DFT results

With r2SCAN, we obtain for Sc6PS5 [C2/m] a plasma frequency of 4.24 eV, a rms Fermi velocity of 5.35 ×10⁵ m/s, a resistivity times mean free path of 15.6 ×10⁻¹⁶ Ω m², a lowest plasma frequency of 3.64 eV, a highest plasma frequency of 4.62 eV and a resistivity times mean free path along best axis of 13.5 ×10⁻¹⁶ Ω m².
Calculations on monoclinic GeMoO₅ [C2/c] (treated as non-magnetic) with r2SCAN+rVV10 yield a calculated least direct gap of 2.20 eV.
Calculations on cubic Sr-Rh-Pt-Zn compound Sr₂RhPtZn₆ [Fm3̄m] with r2SCAN yield a field gradient Vzz (Sr) of 0.00 ×10²¹ V/m², a field gradient Vzz (Rh) of 0.00 ×10²¹ V/m², a field gradient Vzz (Pt) of 0.00 ×10²¹ V/m², a field gradient Vzz (Zn) of -13.8 ×10²¹ V/m², a field gradient's asymmetry (Zn) of 0.00 and a quadrupole coupling size (Zn) of 40.8 MHz.
With r2SCAN, we obtain for orthorhombic ordered Hg₀.₂₅Zn₀.₇₅S [Pmn2₁] an electron Frohlich coupling of 0.616, an electron polaron binding of 20 meV, an electron polaron mass of 0.19 m_e, a hole Frohlich coupling of 1.30, a hole polaron binding of 43 meV and a mean longitudinal polar phonon of 33 meV.
With r2SCAN, we obtain for tetragonal La-Ni-Ga compound La₂NiGa₁₂ [P4/nbm] a mean interband ε2 from 800 to 2500 nm of 46.
Calculations on orthorhombic Ag₂GeBr₄ [Fdd2] with r2SCAN+rVV10 yield an energy above hull of 27 meV/atom, a cohesive energy of 2.80 eV/atom and a density of 5.37 g/cm³.
Calculations on trigonal Pt-Ag-Cu compound Pt₃Ag₂Cu [P3̄m1] (under uniaxial strain of -1% in the [112̄0] direction) with HSE12s yield a volume of 15.2 Å³ per atom.
Calculations on holes in Ag2MgSnTe4 [I-42m] with r2SCAN + SOC (remark: The undoped crystal's own electrons and holes change the coefficient by 10 μV/K or more up to 10¹⁹ per cm³ at 600 K and up to 10¹⁹ at 900 K, and the second set's often at heavier doping and lower temperature too. Those values, of which some even have their sign reversed, hang on the gap, and on giving electrons and holes the same relaxation time. r2SCAN usually makes a gap too narrow. HSE06 gives these bands a gap of 0.64 eV) yield a highest power factor over relaxation time (300 K) of 5.7 ×10¹⁰ W/(m K² s), a highest power factor over relaxation time (600 K) of 23 ×10¹⁰ W/(m K² s) and a highest power factor over relaxation time (900 K) of 44 ×10¹⁰ W/(m K² s).
With r2SCAN, we obtain for TaZn3Ga3 [R-3m] an absorption of a small sphere in water (400 to 700 nm) of 11 μm²/μm³ and an absorption of a small sphere in water (700 to 1350 nm) of 8.5 μm²/μm³.
Calculations on BaMoF6 [P-1] with r2SCAN+U yield a net magnetic moment of 0.25 μB per atom.
With r2SCAN+U, we obtain for post-perovskite Fe₂O₃ [Cmcm] a nearest neighbours (Fe–O) of 2.00 Å.
With r2SCAN, we obtain for La12Fe6In [Im-3] a volume of 28.9 Å³ per atom.